Computed values

At the r²SCAN level, nickel monogermanide (NiGe) (space group P6/mmm) shows a density of 7.84 g/cm3, a decomposition energy ΔEd (compound minus competing phases) of 95 meV per atom, an energy of cohesion of 4.43 eV/atom and a total DOS at the Fermi energy of 0.59 per eV per atom.
According to r²SCAN, Hf4CO (space group P2/m) has a density of 13.09 g/cm3, a decomposition energy ΔEd (compound minus competing phases) of 64 meV per atom, an energy of cohesion of 7.34 eV/atom and a total DOS at the Fermi energy of 0.40 per eV per atom.